r2SCAN gives tetragonal CdF4KRb (No. 107) a V/N of 19 Å³ per atom.
r2SCAN predicts that tetragonal Ba2MgPt4Zn3 (No. 115) has an electric field gradient V_zz at Ba of -1.63 ×10²¹ V/m², a Ba-site field-gradient asymmetry parameter of 0.95, a Ba quadrupolar coupling magnitude of 9.31 MHz, a highest NQR transition frequency for Ba of 5.31 MHz, an electric field gradient V_zz at Mg of 0.70 ×10²¹ V/m² and a Mg-site field-gradient asymmetry parameter of 0.00.